First-principles data

- AlGa3N4 [Amm2, #38]: HSE mean nearest-neighbour (NN) distance of aluminum for a coordination number of 4 1.897 Å